Simulation summary

Cs2HfS3 (Cmcm, no. 63) was studied in r2SCAN+rVV10, where its energy above hull equals 0.0 meV/atom, its cohesive energy equals 4.70 eV/atom, its density equals 4.57 g/cm³ and its formation energy with spin-orbit coupling equals -1.783 eV/atom. CeMoO4Cl (Pc) was studied in r2SCAN+U, where its energy above hull equals 0.0 meV/atom and its density equals 5.03 g/cm³. BeCoSi2O6 (Ibam, no. 72) was studied in r2SCAN+U, where its energy above hull equals 16 meV/atom and its density equals 2.97 g/cm³. C20H8N2S4 (P21, no. 4) was studied in r2SCAN+rVV10, where its energy above hull equals 231 meV/atom, its cohesive energy equals 5.63 eV/atom and its density equals 1.69 g/cm³. TlLaSeS (R3m) was studied in r2SCAN+rVV10, where its energy above hull equals 23 meV/atom, its cohesive energy equals 4.78 eV/atom, its density equals 6.23 g/cm³ and its formation energy with spin-orbit coupling equals -1.653 eV/atom. NaSr2CrF8 (P21/c, no. 14) was studied in r2SCAN+U, where its energy above hull equals 0.0 meV/atom and its density equals 4.03 g/cm³. Within r2SCAN, Y3SbO3 (C2/m) is found to have an energy above hull of 39 meV/atom, a cohesive energy of 6.47 eV/atom, a density of 5.59 g/cm³ and a formation energy with spin-orbit coupling of -3.127 eV/atom. Sc2Se3 (R-3) was studied in r2SCAN, where its energy above hull equals 18 meV/atom, its cohesive energy equals 5.08 eV/atom and its density equals 4.40 g/cm³. Measurements on Sc2Se3 (Fddd) find a cohesive energy of 4.91 eV per atom (heats of formation). Measurements on Sc2Se3 (Sc2S3 type, orthorhombic, Fddd) find a density of 4.55 g/cm³ (298 K). Within r2SCAN+rVV10, C10H16AgF6N4P (C2/c, no. 15) is found to have an energy above hull of 200 meV/atom, a cohesive energy of 4.43 eV/atom and a density of 2.02 g/cm³. SiTe (Cmc21, no. 36) was studied in r2SCAN+rVV10, where its energy above hull equals 39 meV/atom, its cohesive energy equals 3.68 eV/atom, its density equals 4.51 g/cm³ and its formation energy with spin-orbit coupling equals -0.017 eV/atom. Pr3Co11B4 (P6/mmm) was studied in r2SCAN, where its energy above hull equals 90 meV/atom, its density equals 8.32 g/cm³ and its net moment without 4f moments equals 9.7 μB per formula unit. Mg2HfVO6 (P1, no. 1) was studied in r2SCAN+U, where its energy above hull equals 66 meV/atom, its density equals 5.84 g/cm³ and its formation energy with spin-orbit coupling equals -3.087 eV/atom. HgI3 (C2) was studied in r2SCAN+rVV10, where its energy above hull equals 8 meV/atom, its cohesive energy equals 1.52 eV/atom, its density equals 5.97 g/cm³ and its formation energy with spin-orbit coupling equals -0.241 eV/atom. SrMnO3 (C2/m, no. 12) was studied in r2SCAN+U, where its energy above hull equals 44 meV/atom and its density equals 5.06 g/cm³. Within r2SCAN+rVV10, Rb3CeTb2S6 (C2/m) (remark: 4f levels left out) is found to have an energy above hull of 3 meV/atom, a density of 4.49 g/cm³ and a net moment without the 4f moments of Tb of 1 μB per formula unit. Within r2SCAN, CaPbAc2O6 (P21/c, no. 14) is found to have an energy above hull of 0.0 meV/atom, a cohesive energy of 5.73 eV/atom, a density of 8.41 g/cm³ and a formation energy with spin-orbit coupling of -2.806 eV/atom. Within r2SCAN, AcRhPuO6 (P312, no. 149) is found to have an energy above hull of 70 meV/atom, a cohesive energy of 5.78 eV/atom, a density of 8.19 g/cm³ and a formation energy with spin-orbit coupling of -2.581 eV/atom. K2BaTa2O7 (I4/mmm, no. 139) was studied in r2SCAN, where its energy above hull equals 0.0 meV/atom, its cohesive energy equals 6.29 eV/atom, its density equals 6.48 g/cm³ and its formation energy with spin-orbit coupling equals -2.989 eV/atom. BaCu2SiSe4 (P3221) was studied in r2SCAN, where its energy above hull equals 11 meV/atom, its cohesive energy equals 3.99 eV/atom and its density equals 5.21 g/cm³. As measured, BaCu2SiSe4 (trigonal) has a density of 5.281 g/cm³ (single crystal, calculated from X-ray cell). Rb3PuCl6 (P21/c, no. 14) was studied in r2SCAN+rVV10, where its energy above hull equals 35 meV/atom, its cohesive energy equals 3.80 eV/atom, its density equals 3.49 g/cm³ and its formation energy with spin-orbit coupling equals -2.384 eV/atom. Within r2SCAN, LiTi(CO3)(PO4) (P21, no. 4) is found to have an energy above hull of 46 meV/atom, a cohesive energy of 5.77 eV/atom and a density of 2.34 g/cm³. Within r2SCAN+U, KTP-type KCr(PO4)F is found to have an energy above hull of 0.0 meV/atom and a density of 3.20 g/cm³. Within r2SCAN+U+rVV10, ScVCl6 (C2/c, no. 15) is found to have an energy above hull of 8 meV/atom and a density of 2.63 g/cm³. Within r2SCAN+U, SrAcMo2O8 (I-4m2, no. 119) is found to have an energy above hull of 76 meV/atom, a density of 5.14 g/cm³ and a formation energy with spin-orbit coupling of -2.694 eV/atom.